{"compound": "Fe(OH)2Cl", "space_group": "P-421m", "method": "HSE06", "theoretical electronic band gap [eV]": 3.59}
{"compound": "RaBa2Cl6", "space_group": "P-3m1", "method": "r2SCAN", "r2SCAN-calculated ε_inf": 2.79}